r²SCAN predicts that Rb₂ZnGe₂O₆ in C222₁, #20 has an electron effective mass along the c axis of 0.39 mₑ, an electron mass parallel to the b-axis of 0.41 mₑ and an effective mass of electrons along the crystallographic a axis of 0.42 mₑ.
r²SCAN+rVV10 gives CsTlCdCl₆ in P312, #149 an ab-plane effective electron mass of 1.6 mₑ and an electron effective mass along the c axis of 1.5 mₑ.
r²SCAN gives CaGa₂S₄ in Cccm, #66 an effective mass of electrons along the crystallographic a axis of 0.36 mₑ, an electron effective mass along the c axis of 0.56 mₑ and an electron mass parallel to the b-axis of 0.82 mₑ.
r²SCAN predicts that TlPt₂S₃ in P-3m1, #164 has an ab-plane effective electron mass of 0.49 mₑ and an electron effective mass along the c axis of 0.45 mₑ.
r²SCAN+rVV10 gives RhBr₂Cl in Fddd, #70 an effective mass of electrons along the crystallographic a axis of 1.9 mₑ, an electron mass parallel to the b-axis of 3.0 mₑ and an electron effective mass along the c axis of 7.0 mₑ.
r²SCAN predicts that ThP₂N₄ in C2, #5 has an electron effective mass m* parallel to the reciprocal axis a* of 1.1 mₑ, an electron mass parallel to the b-axis of 2.5 mₑ and an electron effective mass along the c axis of 4.6 mₑ.
r²SCAN gives Bi₂CdZrO₆ in R3, #146 an ab-plane effective electron mass of 1.0 mₑ and an electron effective mass along the c axis of 0.65 mₑ.
r²SCAN predicts that PbZnF₆ in R-3, #148 has an ab-plane effective electron mass of 0.71 mₑ and an electron effective mass along the c axis of 0.61 mₑ.
r²SCAN gives AgCuAl2Se4 in I-42m an ab-plane effective electron mass of 0.15 mₑ and an electron effective mass along the c axis of 0.22 mₑ.
r²SCAN+rVV10 gives Ca2SCl2 in R-3m an ab-plane effective electron mass of 0.60 mₑ and an electron effective mass along the c axis of 4.9 mₑ.
r²SCAN gives MgTiSiO₅ in P1, #1 a me* at 4° from b of 2.1 mₑ, an electron effective mass at 20° from the c axis of 7.0 mₑ and a CB effective mass me* at 5° from the a* direction of 34 mₑ.
r²SCAN gives V₂WO₈ in Cm, #8 an electron mass parallel to the b-axis of 0.61 mₑ, a CB effective mass me* at 5° from the a* direction of 2.9 mₑ and an electron effective mass at 5° from the c axis of 11 mₑ.